Calculated properties

Mg2RhAs (Fm-3m)
functional: PBEsol
cell volume V (16 atoms): 261.0 Å³
volume per atom: 16.31 Å³

monoclinic SbSe2 (#12)
functional: r2SCAN+D3(BJ)
conventional cell volume: 657.8 Å³
number of atoms in the cell: 24

monoclinic In3Al2P3As2 (#8)
functional: PET-OMat-S (machine-learned potential)
conventional cell volume: 501.2 Å³
number of formula units Z: 2

orthorhombic Nb3W3Mo2 (#71)
functional: PET-OMat-S (machine-learned potential)
cell volume (Z = 2): 267.9 Å³

stannite Cu2ZnSiTe4 (I-42m)
functional: PBEsol
unit cell volume (16 atoms): 416.8 Å³

orthorhombic TaNiSi (#62)
functional: GAM
unit cell volume: 156.3 Å³
number of atoms in the cell: 12
volume per atom: 13.03 Å³

hexagonal Ta4Ir3 (#191)
functional: PBEsol
unit cell volume: 113.4 Å³
number of formula units Z: 1
volume per atom: 16.20 Å³

SO3 (Ama2)
functional: rev-vdW-DF2
cell volume V (16 atoms): 208.0 Å³
volume per atom: 13.00 Å³

orthorhombic AgCrGeS3 (#63)
functional: r2SCAN
volume of the unit cell (24 atoms): 468.5 Å³

hcp tantalum metal (#194)
functional: LDA
volume of the conventional unit cell: 35.56 Å³
number of atoms in the cell: 2

tetragonal Zr2TiNbN4 (#99)
functional: MACE-MPA-0 (machine-learned potential)
unit-cell volume (8 atoms): 91.16 Å³

trigonal MgCd2O3 (#164)
functional: PBEsol
unit cell volume: 70.88 Å³
number of formula units Z: 1
volume per atom: 11.81 Å³

orthorhombic KCaSF (#62)
functional: r2SCAN
cell volume: 391.0 Å³
number of atoms in the cell: 16

orthorhombic Hf3CP2 (#71)
functional: OFR2
unit cell volume (12 atoms): 190.3 Å³

orthorhombic InGaAsSb (#31)
functional: PBEsol
cell volume (8 atoms): 225.3 Å³

orthorhombic TaNbAsP (#44)
functional: PET-MAD-S 1.6 (machine-learned potential)
unit-cell volume: 133.5 Å³
number of formula units Z: 2

orthorhombic RuAu5 (#65)
functional: r2SCAN
cell volume: 205.8 Å³
number of atoms in the cell: 12
volume per atom: 17.15 Å³

hexagonal InP (indium(III) phosphide) (#187)
functional: r2SCAN
volume of the conventional unit cell: 43.15 Å³
number of formula units Z: 1
volume per atom: 21.58 Å³

hexagonal TiO2 (titania) (#180)
functional: SevenNet-0 (machine-learned potential)
volume of the conventional unit cell: 181.2 Å³
number of formula units Z: 3

tetragonal ordered Zr0.5Ti0.5N (#123)
functional: r2SCAN
conventional cell volume: 43.81 Å³
number of atoms in the cell: 4
volume per atom: 10.95 Å³

tetragonal AgS4Cl (#141)
functional: PBEsol
remark: doubtful: the cell's symmetry or starting geometry may have kept it from a lower structure
unit cell volume: 568.6 Å³
number of formula units Z: 4
volume per atom: 23.69 Å³

Hg2SeTe (P3m1)
functional: PBEsol
unit cell volume (4 atoms): 126.7 Å³

cubic IrRhZnSn (#216)
functional: r2SCAN
volume of the unit cell (Z = 4): 241.7 Å³

tetragonal BaSrTi2O6 (BST50) (#99)
functional: PET-OMat-S (machine-learned potential)
unit cell volume: 129.2 Å³
number of atoms in the cell: 10

WCu3 (P63/mmc)
functional: vdW-DF3-opt2
unit cell volume (Z = 2): 100.9 Å³

cubic TmPd6Bi (#225)
functional: r2SCAN
conventional cell volume (32 atoms): 540.8 Å³
volume per atom: 16.90 Å³

tetragonal LaNbSi3 (#107)
functional: r2SCAN
unit cell volume (Z = 2): 198.0 Å³

hexagonal Ti2AgCuAl2 (#187)
functional: PBEsol
cell volume: 91.67 Å³
number of atoms in the cell: 6

Sn2Ge2Te3Se (Cm)
functional: MACE-MPA-0 (machine-learned potential)
cell volume (16 atoms): 474.8 Å³
volume per atom: 29.68 Å³

tetragonal RhAu8 (#139)
functional: PBEsol
unit cell volume: 298.4 Å³
number of formula units Z: 2

tetragonal AgPN2 (#122)
functional: HSE06
unit-cell volume: 176.0 Å³
number of atoms in the cell: 16

hexagonal Zr3IrGa5 (#189)
functional: HSE06
unit cell volume (Z = 1): 155.8 Å³